At the DFT (r2SCAN) level, LiAgC2 (space group P-6m2) shows an in-plane (ab) hole effective mass of 1.3 m_e and a mh* (∥ c) of 1.4 m_e. At the r²SCAN+U+rVV10 level, Rb2TlMn2Cl7 (space group I4/mmm) shows an in-plane (ab) hole effective mass of 9.4 m_e and a mh* (∥ c) of 4.6 m_e. At the r²SCAN+rVV10 level, PaSe4Tb (space group No. 12) shows a hole effective mass at 4° from the normal to the ab plane of 0.40 m_e, a hole mass along the b-axis of 0.62 m_e and a hole effective mass at 4° from the a axis of 1.9 m_e. At the r²SCAN+U+rVV10 level, Cl4F2K2W (space group No. 12) shows a hole effective mass mh* at 4° from the (100) normal of 4.4 m_e, a hole mass along the b-axis of 11 m_e and a hole eff. mass (4° from c) of 38 m_e. At the DFT (r2SCAN) level, BeF5Rb3 (space group No. 140) shows an in-plane (ab) hole effective mass of 3.3 m_e and a mh* (∥ c) of 8.1 m_e. At the r²SCAN+rVV10 level, C16H16ClNO2S2 (space group No. 7) shows a hole mass along the b-axis of 11 m_e, a hole effective mass along a of 27 m_e and an effective hole mass along the ab-plane normal of 38 m_e. According to r²SCAN+rVV10, Br2Cs6H3I (space group No. 12) has a hole mass along the b-axis of 9.4 m_e, a hole effective mass at 17° from the normal to the ab plane of 13 m_e and a hole effective mass at 17° from the a axis of 18 m_e. At the r²SCAN+rVV10 level, F13RbSb4 (space group No. 87) shows an in-plane (ab) hole effective mass of 10 m_e and a mh* (∥ c) of 7.6 m_e. At the DFT (r2SCAN) level, AgBaF6Pd (space group No. 1) shows a hole effective mass at 2° from the a axis of 15 m_e. At the DFT (r2SCAN) level, Bi4F13K (space group No. 82) shows an in-plane (ab) hole effective mass of 7.7 m_e and a mh* (∥ c) of 4.2 m_e. According to r²SCAN+rVV10, ClGdHI (space group No. 164) has an in-plane (ab) hole effective mass of 1.2 m_e and a mh* (∥ c) of 16 m_e. At the r²SCAN+rVV10 level, LiSe3ThTl (space group No. 63) shows a hole effective mass along a of 0.55 m_e, a hole mass along the b-axis of 1.1 m_e and a mh* (∥ c) of 1.8 m_e.